Calculated properties

r2SCAN gives rhombohedral Ir3Te8 a modulus of elasticity in shear of 55 GPa and an elastic modulus of 133 GPa.
r2SCAN predicts that C10Mo4Sc4TaTi [R3m, No. 160] has a modulus of elasticity in shear of 132 GPa and an elastic modulus of 339 GPa.
r2SCAN gives La2O3 [R-3, No. 148] a modulus of elasticity in shear of 45.1 GPa, an elastic modulus of 116 GPa, a negative ratio of transverse to axial strain of 0.29, a ρ of 5.73 g/cm3, a bulk modulus of elasticity of 84.8 GPa and a universal elastic anisotropy index of 0.47. When La2O3 (A-type hexagonal, P-3m1) is measured, the bulk modulus is 113 GPa. When La2O3 (hexagonal, P-3m1) is measured, the density is 6.51 g/cm³ (X-ray).
r2SCAN predicts that Ga9ScY2 [P4/mmm, No. 123] has a modulus of elasticity in shear of 40.4 GPa, an elastic modulus of 103 GPa, a negative ratio of transverse to axial strain of 0.27, a ρ of 6.38 g/cm3, a bulk modulus of elasticity of 75.1 GPa and a universal elastic anisotropy index of 0.00.
r2SCAN gives Sn7GeO16 [Immm] a modulus of elasticity in shear of 101 GPa and an elastic modulus of 261 GPa.
r2SCAN gives filled beta-Mn-type Mo3NPt2 a modulus of elasticity in shear of 141 GPa, an elastic modulus of 368 GPa, a negative ratio of transverse to axial strain of 0.31, a ρ of 14.3 g/cm3, a bulk modulus of elasticity of 318 GPa and a universal elastic anisotropy index of 0.01.
r2SCAN predicts that FeSi2Zr [Pbam, No. 55] has a modulus of elasticity in shear of 102 GPa and an elastic modulus of 247 GPa.
r2SCAN predicts that B4Fe2V [Immm, No. 71] has a modulus of elasticity in shear of 202 GPa, an elastic modulus of 474 GPa, a negative ratio of transverse to axial strain of 0.18, a ρ of 6.13 g/cm3, a bulk modulus of elasticity of 241 GPa and a universal elastic anisotropy index of 0.08.
r2SCAN predicts that EuZn [Pm-3m] has a modulus of elasticity in shear of 26.6 GPa, an elastic modulus of 64.5 GPa, a negative ratio of transverse to axial strain of 0.21, a ρ of 7.02 g/cm3, a bulk modulus of elasticity of 37.2 GPa and a universal elastic anisotropy index of 0.49.
r2SCAN predicts that LaPdGe2 [Cmcm] has a modulus of elasticity in shear of 43 GPa and an elastic modulus of 112 GPa.
r2SCAN predicts that B3Mo2NiW [Cmcm, No. 63] has a modulus of elasticity in shear of 205 GPa, an elastic modulus of 510 GPa, a negative ratio of transverse to axial strain of 0.24, a ρ of 10.8 g/cm3, a bulk modulus of elasticity of 329 GPa and a universal elastic anisotropy index of 0.12.
r2SCAN predicts that Ta6Nb5W [Immm] has a modulus of elasticity in shear of 54.0 GPa, an elastic modulus of 148 GPa, a negative ratio of transverse to axial strain of 0.37, a ρ of 13.5 g/cm3, a bulk modulus of elasticity of 198 GPa and a universal elastic anisotropy index of 0.09.
r2SCAN gives MgRhSr [Pnma, No. 62] a modulus of elasticity in shear of 26.3 GPa, an elastic modulus of 67.3 GPa, a negative ratio of transverse to axial strain of 0.28, a ρ of 5.10 g/cm3, a bulk modulus of elasticity of 51.3 GPa and a universal elastic anisotropy index of 0.53.
r2SCAN gives CrFe3Sb4 [P-3m1, No. 164] a modulus of elasticity in shear of 48.0 GPa, an elastic modulus of 119 GPa, a negative ratio of transverse to axial strain of 0.24, a ρ of 7.65 g/cm3, a bulk modulus of elasticity of 76.9 GPa and a universal elastic anisotropy index of 0.50.
r²SCAN+rVV10 gives Mg5STe4 [P3m1, No. 156] a modulus of elasticity in shear of 13.4 GPa, an elastic modulus of 36.2 GPa, a negative ratio of transverse to axial strain of 0.35, a ρ of 3.55 g/cm3, a bulk modulus of elasticity of 40.8 GPa and a universal elastic anisotropy index of 0.13.
r2SCAN predicts that Ga4La5Zn [P4/mmm, No. 123] has a modulus of elasticity in shear of 26.6 GPa, an elastic modulus of 68.4 GPa, a negative ratio of transverse to axial strain of 0.29, a ρ of 6.44 g/cm3, a bulk modulus of elasticity of 53.7 GPa and a universal elastic anisotropy index of 1.1.
r²SCAN+rVV10 predicts that Hf11N12 [P-1, No. 2] has a modulus of elasticity in shear of 179 GPa and an elastic modulus of 440 GPa.
r2SCAN gives CoIrLaP2 [I-4m2, No. 119] a modulus of elasticity in shear of 42.9 GPa, an elastic modulus of 115 GPa, a negative ratio of transverse to axial strain of 0.34, a ρ of 8.78 g/cm3, a bulk modulus of elasticity of 120 GPa and a universal elastic anisotropy index of 1.3.
r2SCAN gives Ga2Hf3Zr [Fmm2, No. 42] a modulus of elasticity in shear of 69.6 GPa, an elastic modulus of 175 GPa, a negative ratio of transverse to axial strain of 0.26, a ρ of 10.7 g/cm3, a bulk modulus of elasticity of 122 GPa and a universal elastic anisotropy index of 0.33.
r2SCAN predicts that zircon-type O4PSc has a modulus of elasticity in shear of 88 GPa and an elastic modulus of 226 GPa.
r2SCAN gives MgS [Pnma, No. 62] a modulus of elasticity in shear of 18 GPa and an elastic modulus of 48 GPa.
r²SCAN+rVV10 predicts that MgCd2ZnSe4 [I-4] has a modulus of elasticity in shear of 18 GPa and an elastic modulus of 49 GPa.
r2SCAN predicts that Fe8InTi3 [R3m, No. 160] has a modulus of elasticity in shear of 85.3 GPa, an elastic modulus of 212 GPa, a negative ratio of transverse to axial strain of 0.25, a ρ of 7.19 g/cm3, a bulk modulus of elasticity of 139 GPa and a universal elastic anisotropy index of 0.23.
r2SCAN predicts that VFe2Pt9 [P4/mmm] has a modulus of elasticity in shear of 102 GPa, an elastic modulus of 270 GPa, a negative ratio of transverse to axial strain of 0.32, a ρ of 18.1 g/cm3, a bulk modulus of elasticity of 252 GPa and a universal elastic anisotropy index of 0.29.